DFT results

r2SCAN and HSE06 run on calcium rhodium fluoride Ca2RhF8 (C2/m) finished: frequency of the most intense IR-active phonon = 646 1/cm, maximum IR mode intensity = 548 km/mol, summed IR intensity ΣI_IR = 3287 km/mol, highest polar longitudinal optical phonon frequency = 716 1/cm
HSE06 run on Sc-Co-In compound Sc5Co4In (P4/mmm) finished: net spin moment = 0.19 Bohr magnetons per atom
r2SCAN run on Na-Ag-In compound Na3AgIn2 (Fd-3m) finished: heat of formation = -0.20 eV atom⁻¹
r2SCAN run on lithium barium hafnium sulfide Li2BaHfS4 (I-42m) finished: average electron effective mass = 0.91 m0
LDA run on epsilon-InSe (P-6m2), Cr substituting for In (site 1 of 2), 25% Cr (remark: doubtful) finished: M_tot per cell = 0.000 Bohr magnetons, maximum site-projected spin moment = 0.000 Bohr magnetons
r2SCAN run on Sc-Zr-Al compound ScZr2Al6 (P6/mmm) finished: lightness in the CIE L*a*b* color space = 74, a* coordinate in CIELAB color space = 3, colour coordinate b* = -1, chroma C* = 3
r2SCAN+rVV10 run on BiFeO3 (11-20) on Na2S (110) finished: minimum distance across the interface d_min = 2.14 Å
r2SCAN run on Y4RuIr3 (I4/mmm) finished: B0 = 135 GPa
HSE06 run on BaRuF6 (P-1) finished: calculated bandgap energy = 2.41 eV
r2SCAN+U run on silver chromium fluoride AgCrF6 (P-1) finished: electron effective mass at 42° from the a axis = 2.8 m0, effective electron mass at 22° to the b* axis = 8.2 m0, me* at 42° from the (100) plane normal = 24 m0
HSE06+D3(BJ) run on ZrTiSe2Te2 (Pm), two-dimensional (2D) nanosheet, 1 ML (remark: doubtful) finished: D(E) averaged from about 0.2 eV below to about 0.2 eV above EF = 0.110 states/eV per atom
r2SCAN run on barium silver phosphide Ba4AgP (P4/mmm) finished: ε2 at 0.5 eV excluding the intraband (Drude) term = 34, ε2 at 0.75 eV excluding the intraband (Drude) term = 30, ε2 at 1 eV excluding the intraband (Drude) term = 11, ε2 at 1.25 eV excluding the intraband (Drude) term = 4.7, ε2 at 1.5 eV excluding the intraband (Drude) term = 3.2, ε2 at 2 eV excluding the intraband (Drude) term = 3.8
SG4 run on Ca2RhAgN (P4/mmm) (remark: without LO-TO splitting) finished: ω_max(Γ) = 801 1/cm
r2SCAN+rVV10 run on thallium platinum selenide TlPtSe (C2/m) finished: heat of formation = -0.37 eV atom⁻¹
r2SCAN+rVV10 run on Bi2Se2S (R3m), temp. 300 K finished: cubic anharmonicity of the forces at classical thermal amplitudes as a percentage of the harmonic term = 19, percentage contribution of four-phonon processes to the scattering of heat-carrying phonons = 8, percentage contribution of tunneling to thermal conductivity = 7
r2SCAN+rVV10 with HSE06 band edges run on GeH/MgPSe3 bilayer (remark: this method failed a lab check: barrier for holes) finished: valence-band offset (MgPSe3 minus GeH) = -1.481 eV